BeAl2SiN4 [Pmn21, #31]
functional: r2SCAN meta-GGA
cell volume: 150.1 Å³
number of formula units Z: 2
volume per atom: 9.380 Å³